DFT results

We ran r2SCAN+D3(BJ) on C26H28N4O2 (P21/c, #14) (under 1 GPa pressure) and found that its lowest optical phonon at the zone centre (negative if imaginary) is 21.01 cm⁻¹.

When AlIrNiTi (F-43m, #216) (under 8 GPa pressure) is calculated with hybrid DFT (HSE06), the lowest optical phonon at the zone centre (negative if imaginary) is 137.7 cm⁻¹.

When AsNbSbTa (Pmm2, #25) is calculated with hybrid DFT (HSE06), the lowest optical phonon at the zone centre (negative if imaginary) is 56.61 cm⁻¹.

We ran hybrid DFT (HSE06) on Ag2S3Sb (Imm2, #44) (remark: doubtful: it relaxed to a cell whose proportions differ from the given one's by over 8%) and found that its lowest optical phonon at the zone centre (negative if imaginary) is 38.66 cm⁻¹.

We ran DFT (r2SCAN) on Cd2Pb2S3Te (Pm, #6) (uniaxial strain ε = +4.5% along [010]) and found that its lowest optical phonon at the zone centre (negative if imaginary) is 24.34 cm⁻¹, its mean electronic relative permittivity is 7.685 and its long-wavelength refractive index (mean over directions) is 2.772.

When BiBr6CsMg (P312, #149) is calculated with SevenNet-0 (machine-learned potential), the lowest optical phonon at the zone centre (negative if imaginary) is 28.18 cm⁻¹.

When caesium tetrafluoroaluminate (P4/mmm, #123) is calculated with BEEF-vdW, the lowest optical phonon at the zone centre (negative if imaginary) is 75.41 cm⁻¹.

We ran PET-OMAD-S (machine-learned potential) on Ca2H6Mg (P-3m1, #164) and found that its lowest optical phonon at the zone centre (negative if imaginary) is -612.5 cm⁻¹.

When AlF6Sc (Fm-3m, #225) is calculated with PET-MAD-S 1.6 (machine-learned potential), the lowest optical phonon at the zone centre (negative if imaginary) is -38.07 cm⁻¹.

We ran LC-ωPBE on Cs2PdH3Cl (Amm2) and found that its lowest optical phonon at the zone centre (negative if imaginary) is 48.20 cm⁻¹.

We ran hybrid DFT (HSE06) on Be2CdZn2Te5 (I-4m2) and found that its lowest optical phonon at the zone centre (negative if imaginary) is 35.92 cm⁻¹.

When Au2Ga3Y (P6/mmm, #191) is calculated with DFT-PBEsol, the lowest optical phonon at the zone centre (negative if imaginary) is -57.15 cm⁻¹.

We ran BEEF-vdW on AsGaInSb (P3m1, #156) ((11-20)-plane biaxial strain: +1.5%) and found that its lowest optical phonon at the zone centre (negative if imaginary) is 25.51 cm⁻¹.

We ran DFT (r2SCAN) on AgS2Sc (P3m1, #156) and found that its lowest optical phonon at the zone centre (negative if imaginary) is 46.14 cm⁻¹.

When S2SnSr (Pm, #6) is calculated with DFT-PBEsol, the lowest optical phonon at the zone centre (negative if imaginary) is 64.76 cm⁻¹.

We ran PET-OMat-S+D3(BJ) (machine-learned potential) on In2Al3N5 (I-4m2) (on the lattice of In2Ga3N5) and found that its lowest optical phonon at the zone centre (negative if imaginary) is 89.89 cm⁻¹.

When Ga3As2Sb (P31m) is calculated with DFT (r2SCAN), the lowest optical phonon at the zone centre (negative if imaginary) is 52.76 cm⁻¹, the mean lattice thermal conductivity at 300 K is 20.56 W/(m K), the lattice thermal conductivity across the c axis at 300 K is 20.78 W/(m K), the lattice thermal conductivity along the c axis at 300 K is 20.11 W/(m K) and the mean lattice thermal conductivity at 300 K with a single isotope of each element is 20.94 W/(m K).

We ran DFT (LDA) on Al3InP3Sb (Pmm2, #25) and found that its lowest optical phonon at the zone centre (negative if imaginary) is 63.82 cm⁻¹.

When BInN4Sc2 (R3m, #160) is calculated with DFT (r2SCAN), the lowest optical phonon at the zone centre (negative if imaginary) is -568.7 cm⁻¹, the mean electronic relative permittivity is 9.893 and the long-wavelength refractive index (mean over directions) is 3.145.

We ran hybrid DFT (HSE06) on K2S4SnTh (P2/m, #10) and found that its lowest optical phonon at the zone centre (negative if imaginary) is 23.76 cm⁻¹.

When V5Ni (Cmmm) (at 6 GPa) is calculated with hybrid DFT (HSE06), the lowest optical phonon at the zone centre (negative if imaginary) is 104.4 cm⁻¹.

We ran DFT (r2SCAN) on Ge5SiW3 (C2, #5) and found that its lowest optical phonon at the zone centre (negative if imaginary) is 118.1 cm⁻¹.

We ran r2SCAN+D3(BJ) on Cl6Cu2Ti (R3, #146) and found that its lowest optical phonon at the zone centre (negative if imaginary) is 63.86 cm⁻¹.

We ran DFT (r2SCAN) on stannite Cu2CdGeSe4 (I-42m) and found that its lowest optical phonon at the zone centre (negative if imaginary) is 46.82 cm⁻¹, its mean lattice thermal conductivity at 300 K is 4.296 W/(m K), its lattice thermal conductivity across the c axis at 300 K is 4.427 W/(m K), its lattice thermal conductivity along the c axis at 300 K is 4.034 W/(m K) and its mean lattice thermal conductivity at 300 K with a single isotope of each element is 4.342 W/(m K).

When Al2CuGaLa (Imm2, #44) is calculated with DFT-PBEsol, the lowest optical phonon at the zone centre (negative if imaginary) is 87.30 cm⁻¹, the electron-phonon coupling constant λ is 0.244 and the electrons' mean free path at 300 K is 14.08 nm.

When AuGa6La (P4/mmm, #123) ((100)-plane biaxial strain: +2%) is calculated with DFT (r2SCAN), the lowest optical phonon at the zone centre (negative if imaginary) is 48.65 cm⁻¹.

When Ge2SeTe (R3m, #160) ([1-100] axis strained by +3%, remaining dimensions unchanged) is calculated with r2SCAN+rVV10, the lowest optical phonon at the zone centre (negative if imaginary) is 48.54 cm⁻¹.

We ran DFT-PBEsol on Cd3Mg2SSe4 (R3m, #160) ((0001)-plane biaxial strain: -0.75%) and found that its lowest optical phonon at the zone centre (negative if imaginary) is 24.24 cm⁻¹.

We ran MACE-MPA-0 (machine-learned potential) on NiGa2 (P4/mmm) and found that its lowest optical phonon at the zone centre (negative if imaginary) is 79.41 cm⁻¹.

When KTi2PbO6 (C2/c) is calculated with MACE-MPA-0 (machine-learned potential), the lowest optical phonon at the zone centre (negative if imaginary) is -151.9 cm⁻¹.

We ran PET-OMat-S (machine-learned potential) on BaSrZnGe (R3m) and found that its lowest optical phonon at the zone centre (negative if imaginary) is 47.33 cm⁻¹.

We ran HSE12 on Ca2GaPt2 (Immm, #71) and found that its lowest optical phonon at the zone centre (negative if imaginary) is 97.33 cm⁻¹.